Task: estimate the r²SCAN+rVV10 result for RbK2AgBr4 [Cmcm].
Answer: energy above the convex hull 25 meV per atom, cohesive energy per atom 3.05 eV per atom and mass per unit volume 3.57 g/cm³

Task: estimate the r²SCAN+rVV10 result for C7H3N4I [P21].
Answer: energy above the convex hull 418 meV per atom, cohesive energy per atom 5.18 eV per atom, mass per unit volume 2.32 g/cm³ and formation energy with SOC 0.258 eV per atom

Q: What does r²SCAN+U give for Mn5CrO8 [C2/m]?
A: The energy above the convex hull is 12 meV per atom and the mass per unit volume is 4.85 g/cm³.

Task: estimate the r²SCAN+rVV10 result for C18H11BF5NO [P-1].
Answer: energy above the convex hull 236 meV per atom, cohesive energy per atom 5.44 eV per atom and mass per unit volume 1.67 g/cm³